Compound; Symmetry; System; Method; Result
La0.5Y0.5Sc0.25In0.75O3–Ba0.5Ca0.5ZrO3 heterointerface grown on Ba0.5Ca0.5ZrO3(001); -; -; a dielectric-dependent hybrid + SOC; "VBO (first layer − the second layer) 0.524 eV; theoretical E_g(first layer) 5.315 eV; theoretical E_g(second layer) 5.555 eV"
C20H14O2; No. 2; O-site vacancy, at the chemical potentials of the host's decomposition phases; r2SCAN+rVV10 with HSE06 band edges; "formation energy in the +2 charge state with the Fermi level at the valence band maximum 1.45 eV; formation energy in the +1 charge state with the Fermi level at the valence band maximum 0.78 eV; formation energy in the 0 charge state with the Fermi level at the valence band maximum 1.97 eV"
niobium gallium silicide NbGaSi; No. 63; -; r2SCAN meta-GGA; "silicon 3p occupation number per atom 2.6; band center ε_3p − E_F of occupied Si states -4.52 eV"
iron ruthenium silicide FeRuSi2; No. 123; -; r2SCAN meta-GGA; "interband ε_2 at 0.5 eV 48; interband ε_2 at 0.75 eV 29; interband ε_2 at 1 eV 19; interband ε_2 at 1.25 eV 13; interband ε_2 at 1.5 eV 11; interband ε_2 at 2 eV 13"